DFT results

| compound | symmetry | method | remark | result |
|---|---|---|---|---|
| Na3Ag3Zn2NiO6 | P31m | r2SCAN meta-GGA | another spin order may be lower | total spin moment per formula unit 2.88 μB |
| hexagonal iron monoselenide | - | r2SCAN meta-GGA | - | total spin moment per formula unit 0.00 μB |
| KAsS2 | P212121, no. 19 | r2SCAN meta-GGA | - | total magnetic moment per formula unit 0.00 μB |
| Fe3BaCsO6 | P21, no. 4 | r2SCAN+U | - | net moment 0.00 μB/formula unit |
| WAl4 | Cm | DFT (PBEsol) | - | net magnetic moment 0.00 μB per formula unit |
| Ba2Fe5O8(BO3) | P3 | HSE06 hybrid DFT | - | magnetic moment 5.00 μB/formula unit |
| RhAu3Cl6 | C2/m, no. 12 | r2SCAN+rVV10 | - | total magnetization 0.00 μB per formula unit |
| Zn9Ti2La | R-3m, no. 166 | r2SCAN meta-GGA | - | total magnetic moment per formula unit 0.00 μB |
| PtPd2Sc3Gd3 | P-62m, no. 189 | r2SCAN meta-GGA | - | magnetic moment 24.11 μB per formula unit |
| FeAuBaF6 | C2, no. 5 | DFT (PBEsol) | doubtful: two programs disagree under PBEsol; another spin order may be lower | total spin moment 5.00 μB/formula unit |
| Ti5CO2N2 | R-3m | r2SCAN meta-GGA | the magnetic order is undecided | total spin moment 0.00 μB per formula unit |
| GdCsS2 | P63/mmc, no. 194 | SOGGA | other calculations of this phase find no net moment | magnetic moment 7.00 μB/formula unit |